compound & space group & system & functional & remark & result \\
\hline
SnPtCa2O6 & P21/c & point defect F_O, site 4e at 0.14 0.2 0.45 & r²SCAN with HSE06 band edges & further charges may be stable & PL band width W(300 K) for hole capture by the 0 state 0.59 eV \\
zinc telluride (ZnTe) & F-43m & point defect Hf_Zn & DFT-HSE06 & - & free-to-bound emission linewidth at room temperature (electron capture in charge state +2) 0.23 eV \\
ZrRhNaO4 & Imma & point defect Na_Rh & r²SCAN with HSE06 band edges & further charges may be stable & free-to-bound emission linewidth at room temperature (electron capture in charge state -1) 0.59 eV \\
beta-ZnP2 & P21/c & Se on P's site, site 4e at 0.38 0.57 0.72 & r²SCAN with HSE06 band edges & - & free-to-bound emission linewidth at room temperature (electron capture in charge state +1) 0.27 eV \\
ordered ZnSn0.5Si0.5As2 & I-4 & point defect Sb_Sn & r²SCAN with HSE06 band edges & - & PL band width W(300 K) for hole capture by the 0 state 0.23 eV \\
indium gallium zinc oxide (ZnInGaO4) & R3m & point defect Be_In & r²SCAN with HSE06 band edges & further charges may be stable & free-to-bound emission linewidth at room temperature (electron capture in charge state 0) 0.61 eV \\
ordered Ba0.25Sr0.75O & Cmmm & point defect Sr_i & r²SCAN with HSE06 band edges & further charges may be stable & PL band width W(300 K) for hole capture by the +1 state 0.55 eV \\
yttrium molybdate (Y2Mo3O12) & P-421m & point defect Zr_Y & r²SCAN with HSE06 band edges & further charges may be stable & PL band width W(300 K) for hole capture by the 0 state 0.72 eV \\
2H-tungsten disulphide & - & point defect Sn_S & r²SCAN+rVV10 with HSE06 band edges & - & free-to-bound emission linewidth at room temperature (electron capture in charge state 0) 0.22 eV \\
calcium selenogallate (CaGa2Se4) & I422 & point defect N_Se & r²SCAN+rVV10 with HSE06 band edges & - & free-to-bound emission linewidth at room temperature (electron capture in charge state 0) 0.41 eV \\
CuSbS3 & R-3 & point defect V_S & r²SCAN+rVV10 with HSE06 band edges & - & PL band width W(300 K) for hole capture by the +1 state 0.22 eV \\
Ta2Sr4O9 & P63/m & point defect V_O, site 12i at 0.08 0.35 0.6 & r²SCAN with HSE06 band edges & - & PL band width W(300 K) for hole capture by the +1 state 0.71 eV \\
Mo2Zn3O9 & P21/m & point defect Mo_Zn, site 2e at 0.35 0.25 0.2 & r²SCAN with HSE06 band edges & - & PL band width W(300 K) for hole capture by the +1 state 0.67 eV \\
ScInB2O6 & R-3 & point defect Mg_In & r²SCAN with HSE06 band edges & further charges may be stable & free-to-bound emission linewidth at room temperature (electron capture in charge state 0) 0.82 eV \\
scheelite-type lutetium orthovanadate & - & point defect Zr_Lu & r²SCAN with HSE06 band edges & further charges may be stable & PL band width W(300 K) for hole capture by the 0 state 0.62 eV \\
Ti2PtBa4O10 & Cmce & point defect V_Pt & r²SCAN with HSE06 band edges & further charges may be stable & free-to-bound emission linewidth at room temperature (electron capture in charge state -3) 0.59 eV \\